Simulation summary

| Crystal | Space group | Case | Functional | Result |
|---|---|---|---|---|
| SrAgO2 | P4/mmm | - | r2SCAN meta-GGA | least plasma energy over polarisations 0.69 eV; share of sunlight that a flat surface absorbs 52 %; plasmonic quality −ε1/ε2 at 633 nm 0.39; reflectance at 633 nm 51 %; transmittance of daylight through a film 10 nm thick 89 %; contrast of the reflectance between polarisations at 633 nm 58 points |
| TlBa₂PbO₆ | Fm3̄m | wavelength: 633, thickness: 200 | DFT (PBEsol) | least plasma energy over polarisations 2.92 eV; width of the clear window above the lowest plasmon 0.00 eV; reflectance at 633 nm 12 %; plasmonic quality −ε1/ε2 at 633 nm 0.00; lightness L* 36; redness a* 8 |
| MgTaN2 | P63/mmc | - | r2SCAN meta-GGA | least plasma energy over polarisations 2.31 eV; share of sunlight that a flat surface absorbs 73 %; transmittance of daylight through a film 200 nm thick 16 %; ratio of the second-greatest to the greatest of the three principal plasma energies 1 |
| LuAgPb | F-43m | wavelength: 633, thickness: 10 | r2SCAN meta-GGA | least plasma energy over polarisations 1.77 eV; reflectance at 633 nm 52 %; plasmonic quality −ε1/ε2 at 633 nm 0.00; lightness L* 77; redness a* 2; yellowness b* -2 |